Computed values

crystal	symmetry	functional	electrons per atom (filled shells, Sc 3d)	band centre from the Fermi level (filled shells, Sc 3d) [eV]	electrons per atom (filled shells, Pt 5d)	band centre from the Fermi level (filled shells, Pt 5d) [eV]	electrons per atom (filled shells, Si 3p)	band centre from the Fermi level (filled shells, Si 3p) [eV]
PtSc₂Si₂	P4/mbm	r²SCAN	2.0	-2.04	8.9	-4.42	3.1	-3.81